We ran r2SCAN+D4 on Cs2SeI4 [I4/mmm] and found that its lowest optical-branch frequency at the BZ center (negative for an imaginary mode) is 13.22 1/cm, its average ε$_∞$ is 3.692 and its long-wavelength refractive index n$_∞$ averaged over polarisation directions is 1.921.

When ordered Ta$_{0.5}$Nb$_{0.5}$W$_{0.5}$Mo$_{0.5}$ [I4/mmm] is calculated with MACE-MPA-0 (machine-learned potential), the lowest optical-branch frequency at the BZ center (negative for an imaginary mode) is 119.7 1/cm.

When ZrPtCuAl intermetallic [F$\bar{4}$3m] is calculated with PET-OMAD-S (machine-learned potential), the lowest optical-branch frequency at the BZ center (negative for an imaginary mode) is 74.18 1/cm.

We ran DFT-PBEsol on Ni2CuAl2 [R3m] and found that its lowest optical-branch frequency at the BZ center (negative for an imaginary mode) is 86.34 1/cm.

When delafossite CuInO$_2$ [R$\bar{3}$m] is calculated with DFT-HSE06, the lowest optical-branch frequency at the BZ center (negative for an imaginary mode) is 125.9 1/cm.

We ran rVV10 on BiSI [P21/m] and found that its lowest optical-branch frequency at the BZ center (negative for an imaginary mode) is 39.50 1/cm.

When ordered AlP$_{0.75}$As$_{0.25}$ [P$\bar{4}$m2] is calculated with MACE-MPA-0 (machine-learned potential), the lowest optical-branch frequency at the BZ center (negative for an imaginary mode) is 104.5 1/cm.

When Zr$_2$SnS$_5$Se [P3m1] is calculated with SevenNet-0+D3(BJ) (machine-learned potential), the lowest optical-branch frequency at the BZ center (negative for an imaginary mode) is 27.16 1/cm.

When Cu$_2$MgSiO$_4$ [C2/m] is calculated with SevenNet-l3i5 (machine-learned potential), the lowest optical-branch frequency at the BZ center (negative for an imaginary mode) is 113.2 1/cm.

When AlCdPt2In2 [P-4m2] (on the lattice of MgCdPt2In2) is calculated with DFT-PBEsol, the lowest optical-branch frequency at the BZ center (negative for an imaginary mode) is 67.03 1/cm.

When Hg4SSe2Te [R3m] is calculated with PET-OMat-S (machine-learned potential), the lowest optical-branch frequency at the BZ center (negative for an imaginary mode) is 18.85 1/cm.

When Pd3Rh [Pm-3m] is calculated with DFT-PBEsol, the lowest optical-branch frequency at the BZ center (negative for an imaginary mode) is 166.1 1/cm, the dimensionless electron–phonon coupling λ$_{el}$-ph is 0.334 and the electronic MFP λ$_e$ (T = 300 K) is 6.899 nm.

We ran rev-vdW-DF2 on PtPd2Cd [P4/mmm] and found that its lowest optical-branch frequency at the BZ center (negative for an imaginary mode) is 111.2 1/cm.

We ran DFT-HSE06 on Cd5Se3Te2 [R3m] and found that its lowest optical-branch frequency at the BZ center (negative for an imaginary mode) is 22.65 1/cm.

When Ra3CaO4 [Cmmm] is calculated with DFT-PBEsol, the lowest optical-branch frequency at the BZ center (negative for an imaginary mode) is -140.7 1/cm, the average ε$_∞$ is 4.409 and the long-wavelength refractive index n$_∞$ averaged over polarisation directions is 2.100.

We ran DFT-PBEsol on the silver iron iodide AgFeI$_4$ [I$\bar{4}$] (remark: not the ground state) and found that its lowest optical-branch frequency at the BZ center (negative for an imaginary mode) is 28.85 1/cm.

When CoCuAl4 [R-3m] is calculated with DFT-HSE06, the lowest optical-branch frequency at the BZ center (negative for an imaginary mode) is 111.3 1/cm.

We ran DFT-PBEsol on the calcium carbide CaC$_2$ [I4/mmm] (-3.6% biaxial strain in the (110) plane) and found that its lowest optical-branch frequency at the BZ center (negative for an imaginary mode) is 186.9 1/cm, its average ε$_∞$ is 4.458 and its long-wavelength refractive index n$_∞$ averaged over polarisation directions is 2.111. As measured, unstrained CaC2 (tetragonal, I4/mmm) has a refractive index of 1.75 (at 589 nm, 298 K).

When epsilon-InSe (+2.4% uniaxial strain along [0001]) is calculated with r2SCAN+D3(BJ), the lowest optical-branch frequency at the BZ center (negative for an imaginary mode) is 14.08 1/cm.

When CdGeN$_2$ [I$\bar{4}$2d] is calculated with DFT-r2SCAN, the lowest optical-branch frequency at the BZ center (negative for an imaginary mode) is 118.5 1/cm.

We ran SevenNet-0 (machine-learned potential) on ScPdNi$_4$ intermetallic [F$\bar{4}$3m] (+3% uniaxial strain along [110], other dimensions held) and found that its lowest optical-branch frequency at the BZ center (negative for an imaginary mode) is 79.75 1/cm.

We ran DFT-PBEsol on Ti$_2$IrAg intermetallic [P4/mmm] (on the lattice of Sc2IrAg) and found that its lowest optical-branch frequency at the BZ center (negative for an imaginary mode) is -65.76 1/cm.

When ordered K$_{0.5}$Rb$_{0.5}$LiS [P4mm] is calculated with DFT-PBEsol, the lowest optical-branch frequency at the BZ center (negative for an imaginary mode) is 90.38 1/cm, the mean phonon thermal conductivity κ$_{ph}$ at a temperature of 300 K is 2.050 W m⁻¹ K⁻¹, the basal-plane (⊥ c) lattice thermal conductivity at T = 300 K is 2.482 W m⁻¹ K⁻¹, the κ$_L$,c(300 K) is 1.185 W m⁻¹ K⁻¹ and the orientation-averaged phonon thermal conductivity at 300 K for isotopically pure material is 2.072 W m⁻¹ K⁻¹.

When anti-CdI2-type Ti$_2$O [P$\bar{3}$m1] (+2% uniaxial strain along [1-100]) is calculated with DFT (LDA), the lowest optical-branch frequency at the BZ center (negative for an imaginary mode) is 153.8 1/cm.

When the tantalum molybdenum nitride Ta$_2$MoN$_3$ [R32] (+2% uniaxial strain along [0001], other dimensions held) is calculated with DFT-HSE06, the lowest optical-branch frequency at the BZ center (negative for an imaginary mode) is 166.8 1/cm.

We ran DFT-PBEsol on FePtCoNi$_5$ intermetallic [P4/mmm] and found that its lowest optical-branch frequency at the BZ center (negative for an imaginary mode) is 121.6 1/cm.

When the yttrium indium oxide YInO$_3$ [P6$_3$/mmc] is calculated with MACE-MPA-0 (machine-learned potential), the lowest optical-branch frequency at the BZ center (negative for an imaginary mode) is -72.07 1/cm.

When the nickel sulfide NiS$_2$ [P$\bar{3}$m1] is calculated with rVV10, the lowest optical-branch frequency at the BZ center (negative for an imaginary mode) is 216.5 1/cm.

When the copper manganese chloride Cu$_2$MnCl$_4$ [I$\bar{4}$] is calculated with PET-OMat-S (machine-learned potential), the lowest optical-branch frequency at the BZ center (negative for an imaginary mode) is 40.26 1/cm.

We ran MACE-MPA-0 (machine-learned potential) on the magnesium gallium fluoride MgGaF$_5$ [C2/c] and found that its lowest optical-branch frequency at the BZ center (negative for an imaginary mode) is -69.23 1/cm.

We ran MACE-MPA-0 (machine-learned potential) on NbRuAl2 [P4/mmm] and found that its lowest optical-branch frequency at the BZ center (negative for an imaginary mode) is 115.0 1/cm.

We ran DFT-r2SCAN on HfIrCu [Cmcm] (-1.6% biaxial strain in the (010) plane) and found that its lowest optical-branch frequency at the BZ center (negative for an imaginary mode) is 86.64 1/cm.